First-principles data

At the r2SCAN level, BiMg₆Pd₂ [Immm, orthorhombic] shows an orbital-resolved DOS at EF for Pd 4d (eV⁻¹ per Pd atom) of 0.11, an orbital-resolved DOS at EF for Bi 6s (eV⁻¹ per Bi atom) of 0.036 and an orbital-resolved DOS at EF for Bi 6p (eV⁻¹ per Bi atom) of 0.34. According to r2SCAN, InMg₄Sn₅ [P4/mmm, tetragonal] has an orbital-resolved DOS at EF for In 5s (eV⁻¹ per In atom) of 0.19, an orbital-resolved DOS at EF for In 5p (eV⁻¹ per In atom) of 0.25, an orbital-resolved DOS at EF for Sn 5s (eV⁻¹ per Sn atom) of 0.071 and an orbital-resolved DOS at EF for Sn 5p (eV⁻¹ per Sn atom) of 0.52. At the r2SCAN level, BaCaZn₁₀ [Pmmm, orthorhombic] shows an orbital-resolved DOS at EF for Ba 5d (eV⁻¹ per Ba atom) of 0.85, an orbital-resolved DOS at EF for Ca 3d (eV⁻¹ per Ca atom) of 0.51 and an orbital-resolved DOS at EF for Zn 3d (eV⁻¹ per Zn atom) of 0.006. At the r2SCAN level, BaCu6Te6Se [P2] shows an orbital-resolved DOS at EF for Ba 5d (eV⁻¹ per Ba atom) of 0.002, an orbital-resolved DOS at EF for Cu 3d (eV⁻¹ per Cu atom) of 0.017, an orbital-resolved DOS at EF for Te 5s (eV⁻¹ per Te atom) of 0.002, an orbital-resolved DOS at EF for Te 5p (eV⁻¹ per Te atom) of 0.031 and an orbital-resolved DOS at EF for Se 4p (eV⁻¹ per Se atom) of 0.055. According to r2SCAN, Ga₇Pt₄Sr₃ [C2/m, monoclinic] has an orbital-resolved DOS at EF for Sr 4d (eV⁻¹ per Sr atom) of 0.30, an orbital-resolved DOS at EF for Pt 5d (eV⁻¹ per Pt atom) of 0.20, an orbital-resolved DOS at EF for Ga 4s (eV⁻¹ per Ga atom) of 0.049 and an orbital-resolved DOS at EF for Ga 4p (eV⁻¹ per Ga atom) of 0.34. According to r2SCAN, Sr3LaPt8 [R3m] has an orbital-resolved DOS at EF for Sr 4d (eV⁻¹ per Sr atom) of 0.48, an orbital-resolved DOS at EF for La 5d (eV⁻¹ per La atom) of 0.97, an orbital-resolved DOS at EF for La 4f (eV⁻¹ per La atom) of 0.089 and an orbital-resolved DOS at EF for Pt 5d (eV⁻¹ per Pt atom) of 0.64. According to r2SCAN, CuPd₂Pt₉ [P4/mmm, tetragonal] has an orbital-resolved DOS at EF for Pd 4d (eV⁻¹ per Pd atom) of 1.74, an orbital-resolved DOS at EF for Pt 5d (eV⁻¹ per Pt atom) of 1.36 and an orbital-resolved DOS at EF for Cu 3d (eV⁻¹ per Cu atom) of 0.40. According to r2SCAN, RhSc₈ [I4/mmm, tetragonal] has an orbital-resolved DOS at EF for Sc 3d (eV⁻¹ per Sc atom) of 0.92 and an orbital-resolved DOS at EF for Rh 4d (eV⁻¹ per Rh atom) of 0.16. According to r²SCAN+rVV10, CoFeSe4 [P2/m] has an orbital-resolved DOS at EF for Co 3d (eV⁻¹ per Co atom) of 0.47, an orbital-resolved DOS at EF for Fe 3d (eV⁻¹ per Fe atom) of 0.85 and an orbital-resolved DOS at EF for Se 4p (eV⁻¹ per Se atom) of 0.34. According to r2SCAN, Al₃AuCa₃ [C2/m, monoclinic] has an orbital-resolved DOS at EF for Ca 3d (eV⁻¹ per Ca atom) of 0.49, an orbital-resolved DOS at EF for Au 5d (eV⁻¹ per Au atom) of 0.088 and an orbital-resolved DOS at EF for Al 3p (eV⁻¹ per Al atom) of 0.79. According to r²SCAN+rVV10, NiRhTe₄ [C2/m, monoclinic] has an orbital-resolved DOS at EF for Ni 3d (eV⁻¹ per Ni atom) of 0.29, an orbital-resolved DOS at EF for Rh 4d (eV⁻¹ per Rh atom) of 0.23, an orbital-resolved DOS at EF for Te 5s (eV⁻¹ per Te atom) of 0.015 and an orbital-resolved DOS at EF for Te 5p (eV⁻¹ per Te atom) of 0.38. At the r2SCAN level, Ag₂InZn [P4mm, tetragonal] shows an orbital-resolved DOS at EF for Ag 4d (eV⁻¹ per Ag atom) of 0.037, an orbital-resolved DOS at EF for Zn 3d (eV⁻¹ per Zn atom) of 0.006, an orbital-resolved DOS at EF for In 5s (eV⁻¹ per In atom) of 0.10 and an orbital-resolved DOS at EF for In 5p (eV⁻¹ per In atom) of 0.37. According to r2SCAN, Sc₄SrZn₅ [P4/mmm, tetragonal] has an orbital-resolved DOS at EF for Sr 4d (eV⁻¹ per Sr atom) of 0.58, an orbital-resolved DOS at EF for Sc 3d (eV⁻¹ per Sc atom) of 1.16 and an orbital-resolved DOS at EF for Zn 3d (eV⁻¹ per Zn atom) of 0.016. At the r2SCAN level, AgIn₃LaPt₂Y₂ [Amm2, orthorhombic] shows an orbital-resolved DOS at EF for In 5p (eV⁻¹ per In atom) of 0.49. According to r2SCAN, AlNi₈Sc₃ [R3m, rhombohedral] has an orbital-resolved DOS at EF for Sc 3d (eV⁻¹ per Sc atom) of 0.54, an orbital-resolved DOS at EF for Ni 3d (eV⁻¹ per Ni atom) of 0.73 and an orbital-resolved DOS at EF for Al 3p (eV⁻¹ per Al atom) of 0.58. According to r2SCAN, AuScSi [P6₃mc, hexagonal] has an orbital-resolved DOS at EF for Sc 3d (eV⁻¹ per Sc atom) of 0.33, an orbital-resolved DOS at EF for Au 5d (eV⁻¹ per Au atom) of 0.029 and an orbital-resolved DOS at EF for Si 3p (eV⁻¹ per Si atom) of 0.041. At the r²SCAN+rVV10 level, As₄La₂YZr [P2/m, monoclinic] shows an orbital-resolved DOS at EF for La 5d (eV⁻¹ per La atom) of 0.29, an orbital-resolved DOS at EF for La 4f (eV⁻¹ per La atom) of 0.066, an orbital-resolved DOS at EF for Y 4d (eV⁻¹ per Y atom) of 0.22, an orbital-resolved DOS at EF for Zr 4d (eV⁻¹ per Zr atom) of 0.62, an orbital-resolved DOS at EF for As 4s (eV⁻¹ per As atom) of 0.002 and an orbital-resolved DOS at EF for As 4p (eV⁻¹ per As atom) of 0.081. According to r2SCAN, GeSc₄Zn₃ [R-3m, rhombohedral] has an orbital-resolved DOS at EF for Sc 3d (eV⁻¹ per Sc atom) of 1.20, an orbital-resolved DOS at EF for Zn 3d (eV⁻¹ per Zn atom) of 0.020, an orbital-resolved DOS at EF for Ge 4s (eV⁻¹ per Ge atom) of 0.022 and an orbital-resolved DOS at EF for Ge 4p (eV⁻¹ per Ge atom) of 0.055. At the r2SCAN level, CNb₄Te₅ [C2/m, monoclinic] shows an orbital-resolved DOS at EF for Nb 4d (eV⁻¹ per Nb atom) of 0.49, an orbital-resolved DOS at EF for C 2p (eV⁻¹ per C atom) of 0.031, an orbital-resolved DOS at EF for Te 5s (eV⁻¹ per Te atom) of 0.007 and an orbital-resolved DOS at EF for Te 5p (eV⁻¹ per Te atom) of 0.17. At the r2SCAN level, NbRh₅Si [P4/mmm, tetragonal] shows an orbital-resolved DOS at EF for Nb 4d (eV⁻¹ per Nb atom) of 0.30, an orbital-resolved DOS at EF for Rh 4d (eV⁻¹ per Rh atom) of 0.62 and an orbital-resolved DOS at EF for Si 3p (eV⁻¹ per Si atom) of 0.14. At the r2SCAN level, LaSiZn [I-4m2, tetragonal] shows an orbital-resolved DOS at EF for La 5d (eV⁻¹ per La atom) of 0.89, an orbital-resolved DOS at EF for La 4f (eV⁻¹ per La atom) of 0.063, an orbital-resolved DOS at EF for Zn 3d (eV⁻¹ per Zn atom) of 0.014 and an orbital-resolved DOS at EF for Si 3p (eV⁻¹ per Si atom) of 0.10. At the r2SCAN level, LaPt₂Zn₉ [I4₁/amd, tetragonal] shows an orbital-resolved DOS at EF for La 5d (eV⁻¹ per La atom) of 1.07, an orbital-resolved DOS at EF for La 4f (eV⁻¹ per La atom) of 0.16, an orbital-resolved DOS at EF for Pt 5d (eV⁻¹ per Pt atom) of 0.29 and an orbital-resolved DOS at EF for Zn 3d (eV⁻¹ per Zn atom) of 0.010. At the r2SCAN level, AsCo₂Sb [Pmmn, orthorhombic] shows an orbital-resolved DOS at EF for Co 3d (eV⁻¹ per Co atom) of 0.70, an orbital-resolved DOS at EF for Sb 5s (eV⁻¹ per Sb atom) of 0.038, an orbital-resolved DOS at EF for Sb 5p (eV⁻¹ per Sb atom) of 0.22, an orbital-resolved DOS at EF for As 4s (eV⁻¹ per As atom) of 0.017 and an orbital-resolved DOS at EF for As 4p (eV⁻¹ per As atom) of 0.24. At the r2SCAN level, Cu₆Pt₆Y [Immm, orthorhombic] shows an orbital-resolved DOS at EF for Y 4d (eV⁻¹ per Y atom) of 0.27, an orbital-resolved DOS at EF for Pt 5d (eV⁻¹ per Pt atom) of 0.30 and an orbital-resolved DOS at EF for Cu 3d (eV⁻¹ per Cu atom) of 0.12. According to r2SCAN, NOSc₄ [Imma, orthorhombic] has an orbital-resolved DOS at EF for Sc 3d (eV⁻¹ per Sc atom) of 0.91, an orbital-resolved DOS at EF for O 2p (eV⁻¹ per O atom) of 0.042 and an orbital-resolved DOS at EF for N 2p (eV⁻¹ per N atom) of 0.061. At the r2SCAN level, Pd₁₄TiV [P4/mmm, tetragonal] shows an orbital-resolved DOS at EF for Ti 3d (eV⁻¹ per Ti atom) of 0.55, an orbital-resolved DOS at EF for V 3d (eV⁻¹ per V atom) of 1.86 and an orbital-resolved DOS at EF for Pd 4d (eV⁻¹ per Pd atom) of 0.84. At the r2SCAN level, Co₅Fe₃ [P4/mmm, tetragonal] shows an orbital-resolved DOS at EF for Fe 3d (eV⁻¹ per Fe atom) of 0.58 and an orbital-resolved DOS at EF for Co 3d (eV⁻¹ per Co atom) of 0.70. According to r²SCAN+rVV10, BiCsPd₂ [Pmmn, orthorhombic] has an orbital-resolved DOS at EF for Pd 4d (eV⁻¹ per Pd atom) of 0.42, an orbital-resolved DOS at EF for Bi 6s (eV⁻¹ per Bi atom) of 0.040 and an orbital-resolved DOS at EF for Bi 6p (eV⁻¹ per Bi atom) of 1.03. At the r2SCAN level, Ti6PdSb2 [P-62m] shows an orbital-resolved DOS at EF for Ti 3d (eV⁻¹ per Ti atom) of 1.04, an orbital-resolved DOS at EF for Pd 4d (eV⁻¹ per Pd atom) of 0.15, an orbital-resolved DOS at EF for Sb 5s (eV⁻¹ per Sb atom) of 0.004 and an orbital-resolved DOS at EF for Sb 5p (eV⁻¹ per Sb atom) of 0.043. According to r2SCAN, Hf₆MnZn₅ [Immm, orthorhombic] has an orbital-resolved DOS at EF for Hf 5d (eV⁻¹ per Hf atom) of 0.63, an orbital-resolved DOS at EF for Mn 3d (eV⁻¹ per Mn atom) of 0.19 and an orbital-resolved DOS at EF for Zn 3d (eV⁻¹ per Zn atom) of 0.010. According to r2SCAN, Ni₃Pt₂ [R-3m, rhombohedral] has an orbital-resolved DOS at EF for Ni 3d (eV⁻¹ per Ni atom) of 0.82 and an orbital-resolved DOS at EF for Pt 5d (eV⁻¹ per Pt atom) of 0.38. According to r2SCAN, Au₃In₄Sr₂Zn [P-4m2, tetragonal] has an orbital-resolved DOS at EF for Sr 4d (eV⁻¹ per Sr atom) of 0.51, an orbital-resolved DOS at EF for Au 5d (eV⁻¹ per Au atom) of 0.092, an orbital-resolved DOS at EF for Zn 3d (eV⁻¹ per Zn atom) of 0.011, an orbital-resolved DOS at EF for In 5s (eV⁻¹ per In atom) of 0.055 and an orbital-resolved DOS at EF for In 5p (eV⁻¹ per In atom) of 0.59.